Q: What does r2SCAN with HSE06 band edges give for a V_O center in rutile (TiO2) (remark: further charges may be stable)?
A: The PL FWHM (300 K, hole capture, initial charge +1) is 0.56 eV.

Q: What does r2SCAN with HSE06 band edges give for Al on Ti's site in BaMg3TiN4 (Cm) (remark: further charges may be stable)?
A: The luminescence band width at room temperature for capture of an electron by the defect with charge 0 is 0.42 eV.

Q: What does r2SCAN+rVV10 with HSE06 band edges give for a F_S center in BPS4 (I222, No. 23)?
A: The PL FWHM (300 K, hole capture, initial charge -1) is 0.43 eV.

Q: What does r2SCAN with HSE06 band edges give for a V_Ba center in Ba2LaTaO6 (P21/c, No. 14) (remark: further charges may be stable)?
A: The luminescence band width at room temperature for capture of an electron by the defect with charge -1 is 0.74 eV.

Task: estimate the r2SCAN+rVV10 with HSE06 band edges result for an As_Ge center in low-temperature GeS2 (Fdd2, No. 43) (8a (0, 0, 0)).
Answer: luminescence band width at room temperature for capture of an electron by the defect with charge +1 0.55 eV

Q: What does r2SCAN with HSE06 band edges give for a V_F center in BaGeF6 (R-3m, No. 166)?
A: The PL FWHM (300 K, hole capture, initial charge 0) is 0.98 eV.

Q: What does r2SCAN with HSE06 band edges give for a V_O center in Bi3ScO6 (R-3, No. 148) (18f site at (0.05, 0.2, 0.39)) (remark: further charges may be stable)?
A: The PL FWHM (300 K, hole capture, initial charge 0) is 0.49 eV.

Q: What does r2SCAN with HSE06 band edges give for a Zr_Tb center in tetragonal TbPO4?
A: The PL FWHM (300 K, hole capture, initial charge 0) is 0.70 eV.

Q: What does HSE give for Cr on Si's site in orthorhombic SiSe2 (Ibam)?
A: The luminescence band width at room temperature for capture of an electron by the defect with charge 0 is 0.34 eV.

Task: estimate the r2SCAN with HSE06 band edges result for interstitial H in Li4WO5 (P-1) (remark: further charges may be stable).
Answer: PL FWHM (300 K, hole capture, initial charge 0) 0.76 eV

Q: What does r2SCAN+rVV10 with HSE06 band edges give for a Ni_Ge center in GeO (Pca21, No. 29)?
A: The PL FWHM (300 K, hole capture, initial charge -2) is 0.43 eV.

Q: What does r2SCAN+rVV10 with HSE06 band edges give for Se on Al's site in Mg2Al2Se5 (P-3m1) (remark: further charges may be stable)?
A: The luminescence band width at room temperature for capture of an electron by the defect with charge 0 is 0.45 eV.

Task: estimate the HSE result for a V_Al center in monoclinic GaAlO3 (C2/m, No. 12) (remark: further charges may be stable).
Answer: luminescence band width at room temperature for capture of an electron by the defect with charge -2 0.76 eV

Q: What does r2SCAN with HSE06 band edges give for a Zr_Lu center in SrLu2O4 (Pnma, No. 62) (direct coordinates 0.08 0.25 0.89, Wyckoff symbol 4c) (remark: further charges may be stable)?
A: The PL FWHM (300 K, hole capture, initial charge 0) is 0.64 eV.

Q: What does HSE give for a Bi_Pb center in macedonite (PbTiO3) (remark: further charges may be stable)?
A: The PL FWHM (300 K, hole capture, initial charge 0) is 0.59 eV.

Q: What does r2SCAN with HSE06 band edges give for an In_Cd center in Cu2CdSiSe3S (Cm, No. 8)?
A: The PL FWHM (300 K, hole capture, initial charge 0) is 0.36 eV.

Task: estimate the r2SCAN with HSE06 band edges result for a V_As center in MgZn2(AsO4)2 (P21/c, No. 14).
Answer: PL FWHM (300 K, hole capture, initial charge -1) 0.63 eV

Task: estimate the r2SCAN with HSE06 band edges result for a Zr_La center in LaCuOSe (P4/nmm, No. 129) (remark: further charges may be stable).
Answer: PL FWHM (300 K, hole capture, initial charge 0) 0.40 eV

Q: What does HSE give for a Nb_Hf center in HfZr3O8 (P1, No. 1)?
A: The PL FWHM (300 K, hole capture, initial charge 0) is 0.66 eV.

Task: estimate the r2SCAN+rVV10 with HSE06 band edges result for a N_Se center in GeAsSe (Pnna, No. 52).
Answer: luminescence band width at room temperature for capture of an electron by the defect with charge 0 0.30 eV

Task: estimate the r2SCAN+rVV10 with HSE06 band edges result for a Li_Sc center in Cs2LiScCl6 (R-3m, No. 166) (3a (0, 0, 0)) (remark: further charges may be stable).
Answer: luminescence band width at room temperature for capture of an electron by the defect with charge -1 0.73 eV

Q: What does r2SCAN with HSE06 band edges give for a F_O center in Ca2MgWO6 (P21/c, No. 14) (at (0.26, 0.72, 0.45) on a 4e lattice site) (remark: further charges may be stable)?
A: The PL FWHM (300 K, hole capture, initial charge 0) is 0.72 eV.

Q: What does r2SCAN with HSE06 band edges give for a V_K center in wadeite (K2ZrSi3O9) (remark: further charges may be stable)?
A: The luminescence band width at room temperature for capture of an electron by the defect with charge 0 is 0.84 eV.

Task: estimate the r2SCAN with HSE06 band edges result for a V_O center in Ca2HfZrO6 (P21/c, No. 14) (at (0.35, 0.04, 0.25) on a 4e lattice site) (remark: further charges may be stable).
Answer: PL FWHM (300 K, hole capture, initial charge +1) 0.65 eV

Task: estimate the r2SCAN+rVV10 with HSE06 band edges result for a vanadium substitutional on hafnium in HfSnS3 (Pnma, No. 62).
Answer: luminescence band width at room temperature for capture of an electron by the defect with charge 0 0.30 eV

Q: What does r2SCAN with HSE06 band edges give for a Si_Ga center in LiGaSi2O6 clinopyroxene (C2/c, No. 15) (remark: further charges may be stable; The perfect crystal gains by a distortion that a defect or a carrier set off in another calculation, so it is probably unstable at 0 K, and these numbers are for the undistorted form)?
A: The PL FWHM (300 K, hole capture, initial charge 0) is 0.90 eV.

Q: What does r2SCAN with HSE06 band edges give for Mn on Si's site in HP2-SiS2 (P21/c) (site 4e at 0.2 0.13 0.66) (remark: further charges may be stable)?
A: The luminescence band width at room temperature for capture of an electron by the defect with charge 0 is 0.43 eV.

Task: estimate the r2SCAN with HSE06 band edges result for a Cl_O center in zircon-type YVO4 (remark: further charges may be stable).
Answer: PL FWHM (300 K, hole capture, initial charge 0) 0.67 eV

Task: estimate the r2SCAN with HSE06 band edges result for a Sn_In center in Cu2InAlSe4 (I-42m, No. 121).
Answer: PL FWHM (300 K, hole capture, initial charge 0) 0.28 eV

Task: estimate the r2SCAN with HSE06 band edges result for a V_Cu center in alpha-CuAlCl4 (remark: further charges may be stable).
Answer: luminescence band width at room temperature for capture of an electron by the defect with charge 0 0.41 eV

Task: estimate the r2SCAN with HSE06 band edges result for Se vacancy in Hf2N2Se (P63/mmc) (remark: further charges may be stable).
Answer: PL FWHM (300 K, hole capture, initial charge +1) 0.37 eV

Task: estimate the HSE result for a Li_i center in m-HfO2 (remark: further charges may be stable).
Answer: PL FWHM (300 K, hole capture, initial charge 0) 0.61 eV